Calculated properties

We ran DFT (r2SCAN) on enargite-type Cu₃PS₄ and found that its average Bader charge of Cu is 0.56 e, its average Bader charge of P is 1.23 e and its average Bader charge of S is -0.73 e.

When InN₅Zr₃ (No. 186) is calculated with DFT (r2SCAN), the mean atomic volume is 13.8 Å³ per atom.

We ran HSE06 with spin–orbit coupling on conduction electrons in C₂CsN₅ (No. 15) and found that its Seebeck coefficient at 900 K and a carrier concentration of 1e+18 cm⁻³ is -783 uV/K, its Seebeck coefficient at 900 K and a carrier concentration of 1e+19 cm⁻³ is -584 uV/K, its Seebeck coefficient at 900 K and a carrier concentration of 1e+20 cm⁻³ is -386 uV/K and its Seebeck coefficient at 900 K and a carrier concentration of 1e+21 cm⁻³ is -188 uV/K.

We ran DFT (r2SCAN) on Ag₂Hf₃In₂ (No. 12) and found that its DOS at EF with SOC is 0.50 per eV per atom.

When Gd₃Lu₁₃O₂₄ (No. 5) is calculated with r2SCAN and HSE06, the second-order elastic constant C11 is 258 GPa, the second-order elastic constant C12 is 118 GPa, the second-order elastic constant C13 is 98.8 GPa, the second-order elastic constant C22 is 238 GPa, the second-order elastic constant C23 is 120 GPa and the second-order elastic constant C33 is 259 GPa.

We ran HSE06 with spin-orbit coupling where it matters, averaged at 300 K, over all directions on Br₄Cl₂Fe₄O₁₀PbSr₆ (No. 25) (remark: without spin-orbit coupling) and found that its ⟨mh*⟩ (HSE06) is 1.35 m_e.

When an α-FeSi₂/Si(100) stack, with segregated Bi is calculated with r2SCAN with HSE06 band edges (remark: this method failed its lab check), the Schottky barrier Φn is 0.63 eV and the Schottky barrier Φp is 0.49 eV.

When a Tl(0001)/Ca-terminated CaSnO₃(010) stack is calculated with r2SCAN+rVV10 (remark: this method failed a lab check: a work of adhesion's change between two substrates), the work of separation W_sep is 0.58 J/m2, the min(W_sep, 2γ_metal) is 0.58 J/m2 and the wetting angle θ is 77 degrees.